Simulation summary

When C16H16N2O3S (space group P-1) is calculated with r2SCAN+rVV10 shifted to the HSE06 gap, the photon energy at which the direct absorption coefficient reaches 1 μm⁻¹ is 3.32 eV, the calculated blueshift of the absorption onset from the bandgap is 0.00 eV, the photon energy at which the direct absorption coefficient reaches 10 μm⁻¹ is 3.53 eV, the 589 nm absorption coefficient due to k-conserving transitions is 0.00 per μm and the photovoltaic efficiency limit of a 0.5 μm film from direct optical transitions is 2.1 %.
We ran r2SCAN+rVV10 shifted to the HSE06 gap on the potassium gallium chloride KGaCl4 (space group Pnma, #62) and found that its photon energy at which the direct absorption coefficient reaches 1 μm⁻¹ is 6.14 eV, its calculated blueshift of the absorption onset from the bandgap is 0.11 eV, its photon energy at which the direct absorption coefficient reaches 10 μm⁻¹ is 6.59 eV, its 589 nm absorption coefficient due to k-conserving transitions is 0.00 per μm and its photovoltaic efficiency limit of a 0.5 μm film from direct optical transitions is 0.0 %.
When Ni17O4(AsO6)2(AsO4)4 (space group P2/m) is calculated with r2SCAN+U shifted to the HSE06 gap, the photon energy at which the direct absorption coefficient reaches 1 μm⁻¹ is 4.57 eV, the calculated blueshift of the absorption onset from the bandgap is 0.79 eV, the photon energy at which the direct absorption coefficient reaches 10 μm⁻¹ is 5.09 eV, the 589 nm absorption coefficient due to k-conserving transitions is 0.00 per μm and the photovoltaic efficiency limit of a 0.5 μm film from direct optical transitions is 0.0 %.
When the cesium chromium tungsten oxide CsCrW2O8 (space group P-3m1, #164) is calculated with r2SCAN+U shifted to the HSE06 gap, the photon energy at which the direct absorption coefficient reaches 1 μm⁻¹ is 4.91 eV, the calculated blueshift of the absorption onset from the bandgap is 0.23 eV, the photon energy at which the direct absorption coefficient reaches 10 μm⁻¹ is 5.54 eV, the 589 nm absorption coefficient due to k-conserving transitions is 0.00 per μm and the photovoltaic efficiency limit of a 0.5 μm film from direct optical transitions is 0.0 %.